Calculated properties

formula & symmetry & case & method & remark & result \\
\hline
Sc$_2$Pt$_3$Si$_2$ & Pbam & - & DFT (r2SCAN) & - & nearest neighbours (Pt–Si) 2.40 Å; nearest neighbours (Sc–Si) 2.82 Å \\
Pb$_5$Bi$_2$Te$_2$Se$_6$ & P-3m1 & - & r2SCAN+rVV10 & - & volume 30 Å³/atom \\
InGdO$_3$ & Ia-3 & chemically disordered alloy & DFT (r2SCAN) & - & mean nearest neighbour distances (In–O) 2.21 Å; mean nearest neighbour distances (Gd–O) 2.31 Å \\
amorphous Si$_{0.59}$Al$_{0.22}$B$_{0.19}$O$_{0.735}$N$_{0.706}$ & - & - & DFT (r2SCAN) & a learned potential made the glass & static dielectric constant 6.409 \\
SrAu$_6$Ga & R-3m & - & DFT (r2SCAN) & - & colour CIELAB (L*) 84; colour CIELAB (a*) -2; colour CIELAB (b*) 4; colour CIELAB (C*) 4 \\
defect chalcopyrite manganese thiogallate & - & biaxially strained by +3% in the (001) plane, cell otherwise fixed & DFT (r2SCAN) & - & magnetic moment 0.7 μB/atom \\
BaSrMgSb$_2$ & Cmc2$_1$ & conduction-band electrons & HSE06 + spin-orbit coupling & - & highest power factor over relaxation time (300 K) 3.4 ×10¹⁰ W/(m K² s); highest power factor over relaxation time (600 K) 9.1 ×10¹⁰ W/(m K² s) \\
YbCu2Si2 & I4/mmm & - & DFT (r2SCAN) & - & colour CIELAB (L*) 71; colour CIELAB (a*) 2; colour CIELAB (b*) 2; colour CIELAB (C*) 3 \\
La$_4$N$_2$Te$_3$ & C2/m & evaluated at temperature T = 300 K & r2SCAN+rVV10 & - & median speed (heat carriers along the worst direction) 1.2 km/s; median lifetime (heat carriers along the worst direction) 11 ps \\
Y$_{0.7}$La$_{0.3}$O$_{0.91}$N$_{0.39}$/GaN heterojunction & - & - & r2SCAN with hybrid band edges & a learned potential made the glass; this method failed a lab check: barrier for electrons & electron barrier 0.679 eV \\
YMg4Rh2 & P42/mnm & - & DFT (r2SCAN) & - & permittivity at 633 nm (ε1) -9.8; permittivity at 633 nm (ε2) 18 \\
SrPdAgAs$_2$ & P4/nmm & - & DFT (r2SCAN) & - & reflectance (450 nm) 28 %; reflectance (550 nm) 35 %; reflectance (633 nm) 52 %; reflectance (650 nm) 55 % \\